First-principles data

Task: estimate the r²SCAN result for ordered TaCoGe0.5Si0.5 (P21/m, #11).
Answer: cell volume 160.8 Å³, number of atoms in the cell 12 and volume per atom 13.40 Å³

Task: estimate the r²SCAN result for ZnBe3Te4 (I-42m).
Answer: cell volume 384.3 Å³, number of atoms in the cell 16 and volume per atom 24.02 Å³

Q: What does r²SCAN give for GaIrO4 (I41md)?
A: The cell volume is 247.4 Å³, the number of atoms in the cell is 24 and the volume per atom is 10.31 Å³.

Q: What does r²SCAN give for Ti3GaC (Pm-3m)?
A: The cell volume (5 atoms) is 71.30 Å³.